Within MACE-MPA-0 (machine-learned potential), the Al-W compound Al4W5 in I4/mmm is found to have a ΔH_f of 0.03 eV/atom. Within r2SCAN with spin–orbit coupling, hole-type charge carriers in Bi2ErO4Br in P4/mmm is found to have a Seebeck coefficient S at T = 600 K and doping concentration 1e+18 cm⁻³ of 688 μV/K, a Seebeck coefficient S at T = 600 K and doping concentration 1e+19 cm⁻³ of 490 μV/K, a Seebeck coefficient S at T = 600 K and doping concentration 1e+20 cm⁻³ of 296 μV/K and a Seebeck coefficient S at T = 600 K and doping concentration 1e+21 cm⁻³ of 133 μV/K. Within r2SCAN, CrMn2Pt9 in P4/mmm is found to have a modulus of the manganese nuclear quadrupole coupling e²Qq/h of 2.27 MHz and a highest Mn NQR frequency of 0.682 MHz. SnBi2O6 in P-31m (at 7.5 GPa) was studied in r2SCAN, where its cell parameter a equals 5.609 Å, its c equals 4.355 Å, its density equals 8.854 g/cc, its average nearest-neighbor distance equals 2.110 Å and its ⟨d⟩ from the Sn site to its 6 NNs equals 2.079 Å.